Computed values

r²SCAN's bands fitted to HSE06's (with spin-orbit coupling) gives monoclinic WO₃ (P2₁/c) (temperature: 900, bands: hse06, carriers: electrons, doping: 19) a bandgap of the input band structure (HSE06 with SOC) of 2.97 eV. r²SCAN's bands fitted to HSE06's (with spin-orbit coupling) gives tetragonal Cu₂MgBr₄ (I-42m) a bandgap of the input band structure (HSE06 with SOC) of 3.10 eV. r²SCAN's bands fitted to HSE06's (with spin-orbit coupling) gives monoclinic Cu₂SiS₃ a bandgap of the input band structure (HSE06 with SOC) of 2.47 eV. r²SCAN's bands fitted to HSE06's (with spin-orbit coupling) gives TlCuO (P21/m) a bandgap of the input band structure (HSE06 with SOC) of 1.67 eV. r²SCAN's bands fitted to HSE06's (with spin-orbit coupling) predicts that rhombohedral CdSb₂I₂ (R-3m) (temperature: 900, bands: hse06, carriers: electrons, doping: 19) has a bandgap of the input band structure (HSE06 with SOC) of 1.08 eV.